At the r2SCAN+rVV10 level, BaIn2P2 (space group P21/m, #11) (temperature: 300 K) shows a grain-interior phonon thermal conductivity parallel to a at 100 nm grain size of 1.8 W/(m·K), a phonon thermal conductivity in the b direction inside one 100 nm grain of 3.4 W/(m·K) and an intragranular κ_lat along the c axis (grain size 100 nm) of 1.2 W/(m·K).
According to N12, CuSbTe (space group Pmn21, #31) has a computed energy gap of 0.0 eV.
According to MACE-MPA-0+D3(BJ) (machine-learned potential), ZnAl2SnO6 (space group P-3m1) has a G_Hill of 62.41 GPa, a Young's modulus (Voigt–Reuss–Hill average) of 161.3 GPa, an elastic stiffness coefficient c11 of 282.9 GPa, an elastic stiffness coefficient c12 of 125.7 GPa, an elastic stiffness coefficient c13 of 77.21 GPa and an elastic stiffness coefficient c33 of 137.7 GPa.
At the r2SCAN+rVV10 level, U2H2I3Br (space group P3m1, #156) shows a U-site μ_spin magnitude (incl. SOC) of 2.22 Bohr magnetons.
At the r²SCAN level, Ca2CuNbO6 (space group P21/c, #14) shows a net magnetization of 0.0 Bohr magnetons per atom.
According to r2SCAN+rVV10, C14H18Cl2N2Pt (space group P21/c, #14) has a mean Bader charge on nitrogen atoms of -1.28 e, a mean Bader charge on hydrogen atoms of 0.06 e, a mean Bader charge on platinum atoms of 0.69 e, a mean Bader charge on carbon atoms of 0.13 e and a mean Bader charge on chlorine atoms of -0.54 e.
At the r²SCAN level, ScTa4C4 (space group I4/m) shows a total DOS at the Fermi energy calculated with SOC of 0.17 per eV per atom and a cohesive energy with SOC of 7.95 eV/atom.
According to r2SCAN+rVV10 with HSE06 band edges, Cmcm ZrSi(111) on Fdd2 PtF4(110) (remark: this method failed a lab check: a barrier's change between two metals on one substrate) has an electron Schottky barrier of 1.09 eV and a hole Schottky barrier of 2.21 eV.
According to HSE06, CuAl2-type Ta2Ni (space group I4/mcm, #140) ((001) plane strained biaxially by +3%, remaining dimensions unchanged) (remark: without LO-TO splitting) has a highest-frequency Γ mode without LO–TO splitting of 337 cm⁻¹.
At the r²SCAN level, MnFeCo2Ga4 (space group C2/m) shows a cell volume per atom of 13 A^3/atom.
According to r2SCAN+rVV10, cubic PaN (110) on tetragonal CdZnTe2 (112) [zincblende (110)] (remark: this method failed a lab check: work of separation) has a W_sep of 1.33 J/m^2.
According to r²SCAN, MoAl3 (space group Immm) has a DOS at the Fermi level of 0.33 per eV per atom.
At the r2SCAN+U+rVV10 level, AgFeO(SeO3) (space group P21/c, #14) shows a largest atomic magnetic moment of 3.87 Bohr magnetons, a magnetization of 0.00 T and a ferromagnetic stabilization energy relative to the lowest competing magnetic order of -155 meV per magnetic atom.
According to r²SCAN, cubic BaFeO3 (space group Pm-3m, #221) has a mean atomic spin moment of iron including its induced spin density of 3.99 Bohr magnetons.
According to r²SCAN, TiNbP (space group Pnma) has an incompressibility of 183 GPa.
At the r2SCAN+rVV10 level, the (31-1) surface of Zn2Sn2Sb3As (space group C2) shows a surface energy γ of 0.6 J/m^2.